Simulation summary

r2SCAN+D4 predicts that orthorhombic SiNCl (Pmmn) has a lowest optical vibration of 95 cm⁻¹, a highest vibration at Γ, with the longitudinal shift of 904 cm⁻¹ and a total width of the hyperbolic ranges of 361 cm⁻¹.

r2SCAN+rVV10 predicts that M-YTaO4 (C2/c) has a lowest optical vibration of 117 cm⁻¹, a highest vibration at Γ, with the longitudinal shift of 839 cm⁻¹, a total width of the hyperbolic ranges of 549 cm⁻¹ and a lowest polar vibration of 166 cm⁻¹.

r2SCAN+rVV10 predicts that orthorhombic LiSrBr3 (Cmcm) has a lowest optical vibration of 62 cm⁻¹, a highest vibration at Γ, with the longitudinal shift of 345 cm⁻¹, a total width of the hyperbolic ranges of 218 cm⁻¹ and a lowest polar vibration of 64 cm⁻¹.

r2SCAN+rVV10 predicts that monoclinic CsHgScSe3 (P2_1/m) has a lowest optical vibration of 30 cm⁻¹, a highest vibration at Γ, with the longitudinal shift of 272 cm⁻¹, a total width of the hyperbolic ranges of 157 cm⁻¹ and a lowest polar vibration of 30 cm⁻¹.

r2SCAN+rVV10 gives monoclinic ZrCl4 (P2_1/c) a lowest optical vibration of 31 cm⁻¹ and a highest vibration at Γ, with the longitudinal shift of 435 cm⁻¹.

r2SCAN+rVV10 gives delafossite CuScO2 (R-3m) a lowest optical vibration of 138 cm⁻¹ and a highest vibration at Γ, with the longitudinal shift of 754 cm⁻¹.

r2SCAN+rVV10 gives NaTaO3 (R3c) a lowest optical vibration of 77 cm⁻¹, a highest vibration at Γ, with the longitudinal shift of 959 cm⁻¹ and a frequency of Na with the other atoms held of 187 cm⁻¹.

r2SCAN+rVV10 gives monoclinic NbO2(ClO2) (P2_1) a lowest optical vibration of 62 cm⁻¹, a highest vibration at Γ, with the longitudinal shift of 923 cm⁻¹, a total width of the hyperbolic ranges of 603 cm⁻¹ and a lowest polar vibration of 92 cm⁻¹.

r2SCAN+rVV10 predicts that BiSeI (Pmmn) has a lowest optical vibration of 9 cm⁻¹ and a highest vibration at Γ, with the longitudinal shift of 163 cm⁻¹.

r2SCAN+D4 predicts that tetragonal Li2IBr (P4/nmm) has a lowest optical vibration of -32 cm⁻¹ and a highest vibration at Γ, with the longitudinal shift of 360 cm⁻¹.

r2SCAN+rVV10 predicts that demicheleite-(I) (BiSI) (Pnma) has a lowest optical vibration of 27 cm⁻¹ and a highest vibration at Γ, with the longitudinal shift of 300 cm⁻¹.